DFT results

Formula	Space group	Functional	Result
sodium lithium protactinium selenide (Na2Li2PaSe4)	No. 12	r2SCAN	m_e*[010] 3.1 m_0; electron m* at 5° relative to the c axis 4.9 m_0; m_n* at 5° to the bc-plane normal 20 m_0
Ti3O3N2	No. 8	r2SCAN	m_e*[010] 0.56 m_0; electron effective mass along an axis tilted 18 degrees from [10−1] 5.9 m_0; electron effective mass along an axis tilted 18 degrees from [101] 6.7 m_0
LiAlH4	I41/a	r2SCAN+rVV10	ab-plane effective electron mass 0.40 m_0; electron mass parallel to the c-axis 2.5 m_0
barium calcium silver sulfide (Ba2CaAg2S4)	No. 12	r2SCAN+rVV10	electron m* at 21° relative to the c axis 0.28 m_0; m_e*[010] 0.34 m_0; electron effective mass along an axis tilted 13 degrees from [101] 0.69 m_0
yttrium beryllium phosphide (YBe3P3)	No. 148	r2SCAN	ab-plane effective electron mass 0.36 m_0; electron mass parallel to the c-axis 1.1 m_0
cadmium gallium aluminum telluride (CdGaAlTe4)	No. 82	r2SCAN+rVV10	ab-plane effective electron mass 0.40 m_0; electron mass parallel to the c-axis 0.26 m_0
rhombohedral BiFeO3	No. 161	r2SCAN+U	ab-plane effective electron mass 5.3 m_0; electron mass parallel to the c-axis 4.4 m_0
barium tin phosphide (Ba3Sn4P6)	No. 11	r2SCAN+rVV10	electron effective mass along a 0.17 m_0; m_e*[010] 1.2 m_0; out-of-plane (⊥ ab) electron effective mass m* 1.9 m_0
SiTe2	No. 14	r2SCAN+rVV10	m_n* at 10° to the bc-plane normal 0.52 m_0; m_e*[010] 0.72 m_0; electron m* at 10° relative to the c axis 0.94 m_0
CsNa2Be6(BO3)5	No. 5	r2SCAN	m_e*[010] 0.51 m_0; electron m* at 20° relative to the c axis 0.62 m_0; electron effective mass along an axis tilted 9 degrees from [101] 0.63 m_0
ordered BaI0.5Cl1.5	No. 115	r2SCAN+rVV10	ab-plane effective electron mass 0.94 m_0; electron mass parallel to the c-axis 1.1 m_0
LiDyP4O12	C2/c	r2SCAN	m_n* at 12° to the bc-plane normal 0.51 m_0; m_e*[010] 0.53 m_0; electron m* at 12° relative to the c axis 0.57 m_0